Simulation summary

Q: What does r2SCAN+rVV10 give for Te₄Ti₂V in C2/m?
A: The electronic density of states N(E_F) with SO coupling is 0.21 per eV per atom.

Task: estimate the DFT-r2SCAN result for AuSc₂ in Pnma.
Answer: electronic density of states N(E_F) with SO coupling 0.51 per eV per atom

Q: What does DFT-r2SCAN give for Ir₇Nb in Fm-3m?
A: The electronic density of states N(E_F) with SO coupling is 0.75 per eV per atom and the cohesive energy per atom with spin-orbit coupling (SOC) is 6.68 eV per atom.

Task: estimate the r2SCAN+rVV10 result for NiPdAu2Bi6 in P21/c.
Answer: electronic density of states N(E_F) with SO coupling 0.49 per eV per atom